DFT results

We ran DFT-r2SCAN on ordered Mg0.75Zn0.25Se (space group Pmn21, #31) and found that its bulk modulus B0 is 53 GPa.
We ran DFT-r2SCAN on Ni5P2 (space group Ibam, #72) and found that its closest Ni–P contact distance is 2.18 Å.
We ran DFT-r2SCAN on Rb5Cd2Tl11 (space group Amm2) and found that its Rb 4p orbital occupancy per atom is 6.0, its centre of gravity of the occupied Rb 4p states with respect to the Fermi energy is -13.12 eV, its Cd 4d orbital occupancy per atom is 10, its centre of gravity of the occupied Cd 4d states with respect to the Fermi energy is -9.19 eV, its Tl 6s orbital occupancy per atom is 1.6 and its centre of gravity of the occupied Tl 6s states with respect to the Fermi energy is -5.98 eV.
We ran r²SCAN+rVV10 on RbBeSnCl5 (space group C2/c) and found that its closest Be–Cl contact distance is 2.03 Å, its closest Sn–Cl contact distance is 2.68 Å and its closest Rb–Cl contact distance is 3.10 Å.
When ZnSnO2 (space group C2/m) (at 300 K) is calculated with DFT-r2SCAN, the median group velocity of heat-carrying phonons along the direction of lowest thermal conductivity is 0.90 km/s and the median phonon scattering time for heat-carrying modes in the direction of poorest heat conduction is 4.1 ps.
We ran r²SCAN + SOC on electrons in BiKCs2F6 (space group Fm-3m, #225) (remark: The electrons are so heavy that they may hop rather than move in bands, which the calculation assumes) and found that its S at carrier concentration 1e+18 cm⁻³ and T = 600 K is -776 μV K⁻¹, its S at carrier concentration 1e+19 cm⁻³ and T = 600 K is -577 μV K⁻¹, its S at carrier concentration 1e+20 cm⁻³ and T = 600 K is -378 μV K⁻¹ and its S at carrier concentration 1e+21 cm⁻³ and T = 600 K is -175 μV K⁻¹.
When Sb4O2S2TeSe (space group Cm, #8) ([010] axis strained uniaxially by +1%) is calculated with r²SCAN+D3(BJ), the a-axis lattice constant is 11.52 Å, the lattice constant b is 4.142 Å, the unit cell dimension c is 10.35 Å, the ρ_calc is 5.461 g/cm³, the mean nearest-neighbour (NN) spacing is 2.324 Å and the distance from sulfur to the closest atom in its first coordination shell is 2.426 Å.
We ran DFT-r2SCAN on V2Ni3B2 (space group Cmmm) and found that its real part of the dielectric function at 633 nm is -3.1 and its imaginary part of the dielectric function at 633 nm is 24.
When glassy Ga0.62Zn0.38Ox is calculated with r²SCAN with HSE06's shift (remark: a learned potential made the glass), the n(633 nm) is 1.910.
Experimentally, SiO2 (hexagonal) has a density of 2650 kg/m³ (298 K). Experimentally, SiO2 (phase not stated) has a cohesive energy of 6.41 eV per atom. We ran DFT-r2SCAN on SiO2 (space group Cmc21) and found that its hull distance is 13 meV/atom, its E_coh per atom is 6.46 eV per atom and its ρ_calc is 1.94 g/cm³.
We ran DFT-HSE06 on Ba3GeO5 (space group P4/ncc) and found that its calculated min. direct gap is 4.68 eV and its calculated fundamental gap including spin–orbit effects is 4.66 eV.
We ran r²SCAN+U and HSE06 on CoCuBaF6 (space group C2, #5) and found that its wavenumber of the highest-lying longitudinal polar phonon is 519 cm^-1.